{"formula": "rhombohedral ordered KBa0.5Sr0.5I3", "sg": "R3, #146", "case": "(0001) in-plane biaxial strain of -1.5%, no out-of-plane cell relaxation", "xc": "DFT (r2SCAN)", "remark": "without LO-TO splitting", "maximum zone-center phonon frequency (no LO-TO splitting) [cm⁻¹]": 124}
{"formula": "GaGeSbSe", "sg": "P3m1", "xc": "r2SCAN+rVV10", "bulk modulus divided by modulus of rigidity": 1.58, "compressional wave velocity [km/s]": 3.21, "transverse sound velocity [km/s]": 1.88, "average sound velocity [km/s]": 2.08, "Debye temperature [K]": 206, "glass limit of κ_lat [W/m·K]": 0.43}
{"formula": "Sc2FeCo3", "sg": "P63/mmc", "xc": "DFT (r2SCAN)", "formation energy [eV per atom]": -0.27}
{"formula": "orthorhombic MnFeCuGe2 (100)", "sg": "Pmma, #51", "case": "top layer MnCu, then FeGe2", "xc": "DFT (r2SCAN)", "work function [eV]": 3.65}